First-principles data

CeCdTl in P63/mmc | r2SCAN | energy above hull: 45 meV/atom | cohesive energy: 2.77 eV/atom | states at Fermi level: 0.53 per eV per atom | unenhanced Sommerfeld coefficient: 3.75 mJ/(mol K²) | density: 9.26 g/cm³ | formation energy with spin-orbit coupling: -0.430 eV/atom
Cu8O7 in I-4m2 | r2SCAN | energy above hull: 86 meV/atom | cohesive energy: 4.04 eV/atom | states at Fermi level: 0.14 per eV per atom | unenhanced Sommerfeld coefficient: 5.1 mJ/(mol K²) | density: 6.16 g/cm³
MnFeAl2 in I4/mmm | r2SCAN | energy above hull: 0.0 meV/atom | cohesive energy: 4.06 eV/atom | states at Fermi level: 0.47 per eV per atom | unenhanced Sommerfeld coefficient: 4.48 mJ/(mol K²) | density: 5.11 g/cm³
Pd14AuZn in Amm2 | r2SCAN | energy above hull: 25 meV/atom | cohesive energy: 3.98 eV/atom | states at Fermi level: 1.08 per eV per atom | unenhanced Sommerfeld coefficient: 40.8 mJ/(mol K²) | density: 12.1 g/cm³ | formation energy with spin-orbit coupling: -0.085 eV/atom